Q: What does DFT-r2SCAN give for Sr2Rh4Sn3Sb [P-4m2]?
A: The hull distance is 17 meV atom⁻¹, the cohesion energy is 4.46 eV/atom, the DOS at E_F is 0.51 per eV per atom, the γ_band is 11.9 mJ/(mol K²), the ρ is 7.97 g/cm³ and the formation energy per atom including spin-orbit coupling is -0.693 eV/atom.

Task: estimate the DFT-r2SCAN result for LaPdSi3 [I4mm].
Answer: hull distance 5 meV atom⁻¹, cohesion energy 5.13 eV/atom, DOS at E_F 0.25 per eV per atom, γ_band 3.00 mJ/(mol K²) and ρ 5.95 g/cm³

Q: What does DFT-r2SCAN give for Ti4AgZn [P4/mmm]?
A: The hull distance is 0.0 meV atom⁻¹, the cohesion energy is 3.96 eV/atom, the DOS at E_F is 0.62 per eV per atom, the γ_band is 8.76 mJ/(mol K²) and the ρ is 6.09 g/cm³.

Task: estimate the PET-OMat, harmonic, at constant volume, on a structure that the potential relaxed and DFT didn't result for Sc6Ge [C2/m].
Answer: harmonic heat capacity at 298 K by a learned potential 165.9 J/(mol K)

Task: estimate the DFT-r2SCAN result for Ta4Mo3Fe [Pmmm].
Answer: hull distance 29 meV atom⁻¹, cohesion energy 6.82 eV/atom, DOS at E_F 0.53 per eV per atom, γ_band 10.00 mJ/(mol K²), ρ 13.75 g/cm³ and formation energy per atom including spin-orbit coupling -0.151 eV/atom

Q: What does PBEsol+DMFT give for CoNi3Ge2 [P4mm]?
A: The Sommerfeld parameter γ is 12.114 mJ/(mol K²).

Task: estimate the PBEsol+DMFT result for CrGa4 [Im-3m].
Answer: Sommerfeld parameter γ 1.240 mJ/(mol K²)

Q: What does DFT-r2SCAN give for Mg2NbIr2 [Cmmm]?
A: The hull distance is 66 meV atom⁻¹, the cohesion energy is 5.26 eV/atom, the DOS at E_F is 0.53 per eV per atom, the γ_band is 6.30 mJ/(mol K²), the ρ is 9.92 g/cm³ and the formation energy per atom including spin-orbit coupling is -0.430 eV/atom.

Task: estimate the DFT-r2SCAN result for Au6GaAl [I4/mmm].
Answer: hull distance 80 meV atom⁻¹, cohesion energy 3.48 eV/atom, DOS at E_F 0.34 per eV per atom, γ_band 6.48 mJ/(mol K²), ρ 15.37 g/cm³ and formation energy per atom including spin-orbit coupling -0.120 eV/atom

Task: estimate the PBEsol+DMFT result for TiMnSb [P4/nmm].
Answer: Sommerfeld parameter γ 5.190 mJ/(mol K²)

Task: estimate the PBEsol+DMFT result for Pd2InHf [P4/mmm].
Answer: Sommerfeld parameter γ 5.032 mJ/(mol K²)

Q: What does DFT-r2SCAN give for Pt5Ga2 [Pnma]?
A: The hull distance is 20 meV atom⁻¹, the cohesion energy is 5.37 eV/atom, the DOS at E_F is 0.43 per eV per atom, the γ_band is 7.00 mJ/(mol K²), the ρ is 17.65 g/cm³ and the formation energy per atom including spin-orbit coupling is -0.467 eV/atom.

Task: estimate the PET-OMAD-S (machine-learned potential) result for Hf4GeC3 [Pm-3m].
Answer: average linear thermal expansion coefficient at 300 K 4.257 10⁻⁶/K, Grüneisen parameter at 300 K 1.179, C_P(T = 300 K) 169.20 J/(mol K) and absolute entropy at 298.15 K 213.44 J/(mol K)

Q: What does DFT-r2SCAN give for ZrGa2-type TiAl2?
A: The C_v(50 K) is 5.1 J/(mol K), the C_v(100 K) is 27.3 J/(mol K), the C_v(200 K) is 55.5 J/(mol K), the C_v(298 K) is 65.1 J/(mol K), the C_v(600 K) is 72.3 J/(mol K) and the C_v(1000 K) is 73.8 J/(mol K).

Q: What does a learned potential, harmonic, on a structure that the potential relaxed and DFT didn't give for Sc3Ga4O10 [R-3m]?
A: The edge ratio ν_high/ν_low of the lowest-lying vibrational band gap predicted by an ML potential (1 for a gapless spectrum) is 1, the zero-point vibrational energy (ZPVE) from a machine-learning interatomic potential is 66.5 meV atom⁻¹ and the MLIP vibrational entropy S_vib at 298 K is 308 J/(mol K).

Q: What does DFT-r2SCAN give for Ti2Pd6Cu [Fmmm]?
A: The hull distance is 80 meV atom⁻¹, the cohesion energy is 4.71 eV/atom, the DOS at E_F is 0.51 per eV per atom, the γ_band is 10.80 mJ/(mol K²) and the ρ is 10 g/cm³.

Task: estimate the DFT-r2SCAN result for RhPt [R-3m].
Answer: hull distance 26 meV atom⁻¹, cohesion energy 5.56 eV/atom, DOS at E_F 1.64 per eV per atom, γ_band 7.74 mJ/(mol K²), ρ 17.05 g/cm³ and formation energy per atom including spin-orbit coupling -0.013 eV/atom

Q: What does DFT-r2SCAN give for CaScMg2Au4 [R-3m]?
A: The hull distance is 27 meV atom⁻¹, the cohesion energy is 3.63 eV/atom, the DOS at E_F is 0.51 per eV per atom, the γ_band is 9.68 mJ/(mol K²), the ρ is 9.78 g/cm³ and the formation energy per atom including spin-orbit coupling is -0.748 eV/atom.

Task: estimate the r2SCAN, harmonic result for Fe4Be21B3 [R-3m].
Answer: band-edge frequency ratio f_upper/f_lower of the first phononic bandgap calculated with r2SCAN (1 if no gap exists) 1, phonon zero-point energy computed with the r2SCAN functional 91.6 meV atom⁻¹ and vibrational entropy S_vib at 298 K (r2SCAN) 308 J/(mol K)

Task: estimate the r2SCAN, quasi-harmonic to first order, at constant pressure, with the electrons' part, if any result for Sc6Fe16Ga7Si [Fm-3m].
Answer: constant-pressure heat capacity C_p at 300 K computed with the r2SCAN functional 720 J/(mol K)

Q: What does r2SCAN+U give for huntite-type lanthanum ferroborate (LaFe3(BO3)4)?
A: The C_v(50 K) is 38 J/(mol K), the C_v(100 K) is 120 J/(mol K), the C_v(200 K) is 246 J/(mol K), the C_v(298 K) is 318 J/(mol K), the C_v(600 K) is 424 J/(mol K) and the C_v(1000 K) is 468 J/(mol K).

Q: What does PBEsol+DMFT give for arsenopyrite-type rhodium diantimonide (RhSb2)?
A: The Sommerfeld parameter γ is 0.255 mJ/(mol K²).

Task: estimate the PBEsol+DMFT result for TaRhAl2 [P4/mmm].
Answer: Sommerfeld parameter γ 3.212 mJ/(mol K²)

Task: estimate the DFT-r2SCAN result for La2Pd6Si [P-3m1].
Answer: hull distance 43 meV atom⁻¹, cohesion energy 4.98 eV/atom, DOS at E_F 0.58 per eV per atom, γ_band 12.24 mJ/(mol K²) and ρ 9.31 g/cm³

Task: estimate the PBEsol+DMFT result for the (010) surface of NbPtSi [Pnma] (7.6 Å film).
Answer: Sommerfeld parameter γ 7.740 mJ/(mol K²)

Task: estimate the r2SCAN+rVV10 result for amorphous Ge28In18Se54 (remark: a learned potential made the glass).
Answer: vibrational entropy (300 K) 4.99 k_B per atom and zero-point energy 24.8 meV atom⁻¹

Task: estimate the PBEsol+DMFT at 600 K with a fixed double counting result for ZrTi3CrMn3Fe4 [Pm] (double counting: fixed, bands: pbesol, kelvin: 600).
Answer: smaller of the magnetic-ion shares of the valence and conduction band edge states in DMFT, taken as 0 when no gap exists or a wide band sets it 0.00 % and electronic heat capacity coefficient by DMFT 91 mJ/(mol K²)

Q: What does DFT-r2SCAN give for CaScInGa [P4mm]?
A: The hull distance is 91 meV atom⁻¹, the cohesion energy is 3.38 eV/atom, the DOS at E_F is 0.49 per eV per atom, the γ_band is 4.64 mJ/(mol K²) and the ρ is 4.84 g/cm³.

Q: What does DFT-r2SCAN give for RhPd2Au [R-3m]?
A: The hull distance is 86 meV atom⁻¹, the cohesion energy is 4.24 eV/atom, the DOS at E_F is 0.93 per eV per atom, the γ_band is 8.80 mJ/(mol K²), the ρ is 13.81 g/cm³ and the formation energy per atom including spin-orbit coupling is 0.024 eV/atom.

Task: estimate the DFT-PBEsol result for PbSi5C6 [C222].
Answer: lowest zone-centre optic mode frequency (negative when imaginary) 156.6 1/cm, direction-averaged optical dielectric constant 8.372, average linear thermal expansion coefficient at 300 K 2.835 10⁻⁶/K, Grüneisen parameter at 300 K 0.776, C_P(T = 300 K) 178.7 J/(mol K) and absolute entropy at 298.15 K 134.6 J/(mol K)

Q: What does DFT-PBEsol give for CsK2Bi [Fm-3m]?
A: The lowest zone-centre optic mode frequency (negative when imaginary) is 41.12 1/cm, the average linear thermal expansion coefficient at 300 K is 45.55 10⁻⁶/K, the Grüneisen parameter at 300 K is 1.721, the C_P(T = 300 K) is 105.64 J/(mol K) and the absolute entropy at 298.15 K is 225.80 J/(mol K).

Q: What does r2SCAN+rVV10 give for RbCaSb [P4/nmm]?
A: The phonon entropy at 50 K is 29.1 J/(mol K), the phonon entropy at 100 K is 64.5 J/(mol K), the phonon entropy at 200 K is 110.7 J/(mol K), the phonon entropy at 298 K is 139.2 J/(mol K), the phonon entropy at 600 K is 190.8 J/(mol K) and the phonon entropy at 1000 K is 228.9 J/(mol K).